Simulation summary

L1₂-ordered Pt$_{3}$Ag, biaxial ε$_{∥}$ = +0.8%, (001) plane; PBEsol+SOC (remark: doubtful); DOS within ~0.2 eV of E$_{F}$ 1.004 states/eV per atom